Simulation summary

formula	theory	remark	result
SnSe2 on WSe2	HSE06 with r2SCAN's spin-orbit shift	-	theoretical energy gap of WSe2 1.720 eV; theoretical energy gap of SnSe2 1.452 eV
MoTeS on WSeTe	HSE06 with r2SCAN's spin-orbit shift	unreliable, as it has next to no gap	theoretical energy gap of WSeTe 1.493 eV; theoretical energy gap of MoTeS 1.490 eV